DFT-r2SCAN run on K5YbMo4O16 (C2/c) finished: electron effective mass for density of states calculations = 12 m_0, 300 K effective density of conduction-band states N_C = 1.1e+21 cm^-3, E(next same-spin CB) − E(lowest CB) = 0.00 eV, spin splitting between the conduction band edges = 3.14 eV, hole density-of-states effective mass = 8.8 m_0, N_V (300 K) = 6.6e+20 cm^-3
r2SCAN+U run on Sr₃CoRu₂O₉ (P3̄m1, no. 164) finished: electron effective mass for density of states calculations = 4.0 m_0, 300 K effective density of conduction-band states N_C = 2e+20 cm^-3, E(next same-spin CB) − E(lowest CB) = 0.22 eV, effective mass of a hole (m*_h) = 3.4 m_0, hole density-of-states effective mass = 5.9 m_0, N_V (300 K) = 3.6e+20 cm^-3
r2SCAN+rVV10 run on ZnInSnCl₅ (C2/c, no. 15) finished: electron effective mass for density of states calculations = 5.3 m_0, 300 K effective density of conduction-band states N_C = 3e+20 cm^-3, energy separation between the two lowest conduction bands = 0.01 eV, effective mass of a hole (m*_h) = 2.1 m_0, hole density-of-states effective mass = 3.1 m_0, N_V (300 K) = 1.4e+20 cm^-3
r2SCAN+rVV10 run on C₁₆H₁₀CdN₄O₄S₂ (P1̄, no. 2) finished: electron effective mass for density of states calculations = 9.4 m_0, 300 K effective density of conduction-band states N_C = 7.2e+20 cm^-3, energy separation between the two lowest conduction bands = 0.00 eV, effective mass of a hole (m*_h) = 6.9 m_0, hole density-of-states effective mass = 5.9 m_0, N_V (300 K) = 3.6e+20 cm^-3